Computed values

crystal, symmetry, method, result
orthorhombic BaCuMg2S4, Cmcm, r²SCAN, volume of the conventional unit cell (Z = 4) 661.8 Å³; volume per atom 20.68 Å³
monoclinic MnHPO4, Cm, r²SCAN+U, cell volume V (Z = 4) 340.2 Å³
rhombohedral Zr2AgAl3, R-3m, EAM (force field), volume of the conventional unit cell (hexagonal axes) 334.3 Å³; number of formula units Z 3
monoclinic Ta9Mo, C2/m, HSE, unit cell volume 355.9 Å³; number of formula units Z 2
Y2Pt2In, P4/mbm, optB88-vdW, cell volume V (10 atoms) 221.8 Å³
monoclinic SnH4, C2/c, r²SCAN+rVV10, cell volume 293.2 Å³; number of formula units Z 4; volume per atom 14.66 Å³
orthorhombic BaCu2Te2, Pnma, HSE06+D3, unit cell volume 487.6 Å³; number of atoms in the cell 20
CdGa4As4Se, R3m, MACE-MPA-0 (machine-learned potential), "cell volume (hexagonal axes, 30 atoms) 744.6 Å³; volume per atom 24.82 Å³"